Computed values

HSE06 run on Heusler ZrPd2Sn finished: volume of the unit cell = 285.0 Å³, number of formula units Z = 4, volume per atom = 17.82 Å³
HSE06 run on Ta3Ti2W3 (Immm) finished: volume of the unit cell = 269.6 Å³, number of atoms in the cell = 16
r2SCAN run on Rb2PbSb2 (Ibam) finished: volume of the unit cell (20 atoms) = 907.4 Å³
HSEsol run on BaAgSe2 (C2/m) finished: volume of the unit cell = 443.7 Å³, number of formula units Z = 4
SevenNet-0 (machine-learned potential) run on Mn2N (Pnnm) finished: volume of the unit cell = 59.28 Å³, number of formula units Z = 2, volume per atom = 9.881 Å³
r2SCAN+rVV10 run on CuHgInTe3 (Cc) finished: volume of the unit cell = 752.2 Å³, number of formula units Z = 4
LDA run on VIr2Rh (P4/mmm) finished: volume of the unit cell (4 atoms) = 53.11 Å³
PBEsol run on Sc2InN3 (C2/m) finished: volume of the unit cell (24 atoms) = 280.4 Å³
MACE-MPA-0 (machine-learned potential) run on BaAl4O7 (C2/c) finished: volume of the unit cell = 686.9 Å³, number of atoms in the cell = 48
HSE06 run on TaNb2N5 (Cmc21) finished: volume of the unit cell = 405.5 Å³, number of formula units Z = 4, volume per atom = 12.67 Å³
PBE run on ZrMn6Ge6 (P6/mmm) finished: volume of the unit cell (Z = 1) = 184.9 Å³, volume per atom = 14.22 Å³
MACE-MPA-0 (machine-learned potential) run on BaScCoO6 (P312) finished: volume of the unit cell (9 atoms) = 132.1 Å³
r2SCAN run on Co5Cu (Amm2) finished: volume of the unit cell = 129.6 Å³, number of formula units Z = 2, volume per atom = 10.80 Å³
r2SCAN run on SrCu2 (P6/mmm) finished: volume of the unit cell = 66.03 Å³, number of formula units Z = 1
PBEsol run on Au3NbTe4 (P-42m) finished: volume of the unit cell (8 atoms) = 216.3 Å³
PBEsol run on In3AlGaP5 (Cm) finished: volume of the unit cell = 463.9 Å³, number of formula units Z = 2
MS1 run on Ca2ZrO4 (I4/mmm) finished: volume of the unit cell = 204.4 Å³, number of atoms in the cell = 14
r2SCAN run on TiTa2Nb2B6 (Cmmm) finished: volume of the unit cell = 232.5 Å³, number of atoms in the cell = 22
r2SCAN run on HfOsGe (P-62m) finished: volume of the unit cell (Z = 3) = 146.6 Å³, volume per atom = 16.29 Å³
r2SCAN run on LaPd2Zn2 (I4/mmm) finished: volume of the unit cell = 194.5 Å³, number of atoms in the cell = 10, volume per atom = 19.45 Å³
r2SCAN run on AlB2-type ZrB2 (P6/mmm) finished: volume of the unit cell = 30.85 Å³, number of atoms in the cell = 3
r2SCAN run on antiperovskite Mn3SnN (Pm-3m) finished: volume of the unit cell (Z = 1) = 68.96 Å³, volume per atom = 13.79 Å³
HSE06 run on Cd3Hg2Se5 (Imm2) finished: volume of the unit cell = 584.9 Å³, number of atoms in the cell = 20
PBEsol run on hexagonal Pd2Si finished: volume of the unit cell (Z = 3) = 124.8 Å³